Computed values

GaAlIn4P3As3 [Cm, monoclinic] by PET-OMat-S (machine-learned potential) -> compression modulus 57 GPa
VCs2OF5 [Imm2, orthorhombic] by r²SCAN+rVV10 -> calculated Eg 3.34 eV